* BaPtPuS3 (Cmcm): r2SCAN meta-GGA electron mass parallel to the a-axis 8.1 mₑ, me* along c 19 mₑ
* Ba2SrNpS6 (P21/c): r2SCAN+rVV10 me* along b 1.7 mₑ, electron mass in a direction 21° away from the perpendicular to the b–c plane 5.5 mₑ